Computed values

hcp Ag (P63/mmc), +0.75% shear strain between [11-20] and [0001] by r²SCAN => ⟨d_NN⟩ 2.886 Å, d_min(Ag–first shell) 2.886 Å, maximum distance from Ag to its first-shell neighbors 2.929 Å
vanadium dioxide fluoride (No. 74), on the lattice of TaO2F by HSE => ⟨d_NN⟩ 1.937 Å, mean bond length between the V site and its 6 nearest neighbours 1.973 Å
In3Al2P2As3 (Imm2), (100) surface, 6.2 Å film by HSE => ⟨d_NN⟩ 2.495 Å, slab thickness between the outermost nuclei 4.812 Å, minimum nearest-neighbour distance 2.356 Å
Nb2Rh intermetallic (No. 140), (100) slab, 6.2 Å film by r²SCAN => ⟨d_NN⟩ 2.582 Å, slab thickness between the outermost nuclei 4.362 Å, minimum nearest-neighbour distance 2.580 Å
Zr2Ti3Ge4 (zirconium titanium germanide) (No. 14), (010) slab, 13.8 Å film by r²SCAN => ⟨d_NN⟩ 2.606 Å, slab thickness between the outermost nuclei 12.55 Å, minimum nearest-neighbour distance 2.529 Å
CoNiFe6 intermetallic (No. 65), +2.25% shear strain between [010] and [100] by r²SCAN => ⟨d_NN⟩ 2.435 Å, d_min(Fe–first shell) 2.431 Å, maximum distance from Fe to its first-shell neighbors 2.491 Å
SrAuP (strontium gold phosphide) (No. 194), (11-20) slab, 8.6 Å film by r²SCAN => ⟨d_NN⟩ 2.633 Å, slab thickness between the outermost nuclei 6.662 Å, minimum nearest-neighbour distance 2.376 Å
ordered Hg0.2Zn0.8S0.4Te0.6 (No. 8), -2.25% biaxial strain in the (001) plane, other dimensions held by HSE => ⟨d_NN⟩ 2.427 Å, d_min(Te–first shell) 2.592 Å, maximum distance from Te to its first-shell neighbors 2.782 Å
alpha-quartz silicon dioxide (No. 154), +1.5% uniaxial strain along [0001], other dimensions held by r²SCAN => ⟨d_NN⟩ 1.613 Å, d_min(Si–first shell) 1.613 Å, maximum distance from Si to its first-shell neighbors 1.617 Å
VWO4 (vanadium tungsten oxide) (No. 26), on the lattice of TiVO4 by r²SCAN => ⟨d_NN⟩ 1.913 Å, mean bond length between the W site and its 6 nearest neighbours 1.980 Å
VS2 (P-6m2), on the lattice of MoS2 by r²SCAN+D3(BJ) => ⟨d_NN⟩ 2.354 Å, mean bond length between the V site and its 6 nearest neighbours 2.354 Å
Pt3Ag5 (P4/mmm), (110) surface, 7.9 Å film by r²SCAN => ⟨d_NN⟩ 2.784 Å, slab thickness between the outermost nuclei 6.159 Å, minimum nearest-neighbour distance 2.664 Å
HfAuN (hafnium gold nitride) (No. 166), (10-11) slab, 12.1 Å film by r²SCAN => ⟨d_NN⟩ 2.303 Å, slab thickness between the outermost nuclei 11.04 Å, minimum nearest-neighbour distance 2.028 Å
K2Al2Se3Te (C2), on the lattice of Ag2Al2Se3Te by r²SCAN => ⟨d_NN⟩ 2.501 Å, mean bond length between the K site and its 4 nearest neighbours 3.075 Å
Ti3ZnAl2 intermetallic (No. 123), (101) slab, 10.8 Å film by r²SCAN => ⟨d_NN⟩ 2.738 Å, slab thickness between the outermost nuclei 9.795 Å, minimum nearest-neighbour distance 2.630 Å
Ta2VO6 (tantalum vanadium oxide) (No. 162), (11-20) slab, 5.2 Å film by r²SCAN => ⟨d_NN⟩ 1.891 Å, slab thickness between the outermost nuclei 4.689 Å, minimum nearest-neighbour distance 1.851 Å
YScC (yttrium scandium carbide) (No. 10), +2.4% uniaxial strain along [010], other dimensions held by r²SCAN => ⟨d_NN⟩ 2.356 Å, d_min(Sc–first shell) 2.279 Å, maximum distance from Sc to its first-shell neighbors 2.347 Å
Ba5As2 (C2/c), (001) surface, 8.6 Å film by r²SCAN => ⟨d_NN⟩ 3.195 Å, slab thickness between the outermost nuclei 7.463 Å, minimum nearest-neighbour distance 3.150 Å
NiTi intermetallic (No. 157), +2% uniaxial strain along [0001], other dimensions held by GGA-PBEsol => ⟨d_NN⟩ 2.461 Å, d_min(Ni–first shell) 2.406 Å, maximum distance from Ni to its first-shell neighbors 2.986 Å
Y5PdIn4 (P4/mmm), (101) surface, 13.8 Å film by r²SCAN => ⟨d_NN⟩ 3.084 Å, slab thickness between the outermost nuclei 13.31 Å, minimum nearest-neighbour distance 2.776 Å
HfZrB4 (P6/mmm), (11-20) surface, 4.7 Å film by r²SCAN => ⟨d_NN⟩ 2.005 Å, slab thickness between the outermost nuclei 3.311 Å, minimum nearest-neighbour distance 1.732 Å
Pb2RuBiO6, (001) film, about 8 Å thick (on the ordered crystal's own axes), with Ba for the outermost Pb by GGA-PBEsol => ⟨d_NN⟩ 2.064 Å, thickness d from the bottommost to the topmost atom 7.757 Å, nearest-neighbour separation between a substitutional atom and the host film 2.455 Å
CoNi3Cu2 intermetallic (No. 164), (0001) slab, 6.1 Å film by GGA-PBEsol => ⟨d_NN⟩ 2.466 Å, slab thickness between the outermost nuclei 4.092 Å, minimum nearest-neighbour distance 2.465 Å
As1 Fr1 Na2 S4 (No. 121), +2.25% biaxial strain in the (100) plane, other dimensions held by r²SCAN => ⟨d_NN⟩ 2.533 Å, d_min(Na–first shell) 2.873 Å, maximum distance from Na to its first-shell neighbors 2.924 Å